Computed values

## tetragonal Hf1 Ni1 Rh5 Sc1 in P4/mmm, No. 123
DFT (r2SCAN) results
theoretical density: 11.38 g/cc
E_coh per atom: 5.94 eV per atom
density of states at the Fermi level: 0.878 per eV per atom

## AlB2-type YB₂, (0001) plane strained biaxially by -1.2%
DFT (r2SCAN) results
basal-plane ρλ: 10.60 10⁻¹⁶ Ω m²
ρλ along the c-axis: 14.85 10⁻¹⁶ Ω m²
strain energy per atom: 4.296 meV per atom
average in-plane stress (tensile positive): -4.816 GPa

## rhombohedral Ge1 N2 Zn1 in R3̄m, No. 166
PET-MAD-S 1.6 (machine-learned potential) results
lowest q = 0 optical phonon frequency ν_opt (minus sign if imaginary): 98.80 cm^-1
average lattice thermal conductivity at 300 K: 5.793 W m-1 K-1
lattice thermal conductivity κ_⊥ (normal to c) at 300 K: 6.539 W m-1 K-1
c-axis lattice thermal conductivity at 300 K: 4.302 W m-1 K-1
lattice thermal conductivity (κ_xx + κ_yy + κ_zz)/3 at 300 K with one isotope per element: 5.867 W m-1 K-1

## Zr5Ir3P in P63/mcm
DFT (r2SCAN) results
theoretical density: 10.62 g/cc
energy relative to the most stable decomposition products: 116 meV per atom
E_coh per atom: 6.85 eV per atom
density of states at the Fermi level: 0.63 per eV per atom

## rhombohedral K1 La1 Te2 in R3̄m, No. 166
DFT (r2SCAN) results
clamped-ion dielectric permittivity ε(∞): 5.66

## Y2Pt3Cu14 in R3m
DFT (r2SCAN) results
mean atomic volume: 14 Å3/atom

## tetragonal Pb1 Zr2 in I4/mmm, No. 139
DFT (r2SCAN) results
net magnetization: 0.0 μB per atom

## rhombohedral Cu4 S7 Sc2 Zn2 in R3m, No. 160
DFT-PBEsol results
ΔH_f: -0.9 eV per atom

## orthorhombic Bi1 Li1 Sr1 in Pnma, No. 62
r2SCAN+rVV10 results
theoretical density: 5.88 g/cc
energy relative to the most stable decomposition products: -91 meV per atom
E_coh per atom: 3.05 eV per atom

## hexagonal Ce1 Cu1 Ga1 in P6̄2m, No. 189
DFT-PBE results
theoretical density: 7.70 g/cc
energy relative to the most stable decomposition products: 41 meV per atom
E_coh per atom: 3.88 eV per atom
density of states at the Fermi level: 2.16 per eV per atom

## trigonal Bi1 Te3 Y1 in P3m1, No. 156, gap: HSE06, wavelength: 589, thickness: 500
an independent-particle absorption spectrum (r2SCAN, shifted to HSE06's gap) results
theoretical absorption onset offset E_onset − E_g: 0.04 eV
variation of the optical absorption onset with polarisation: 0.04 eV
absorption coefficient at 589 nm: 24.96 per μm
photovoltaic efficiency limit for an absorber thickness of 500 nm: 31.9 %

## full-Heusler TiNi₂Sn, fixed ScNi₂Sn cell
WC results
electronic DOS in a window of about ±0.2 eV centered on the Fermi energy: 0.705 states/eV per atom
mean carrier speed at the Fermi energy: 3.034 10⁵ m/s
largest local magnetic moment (spin contribution): 0.000 Bohr magnetons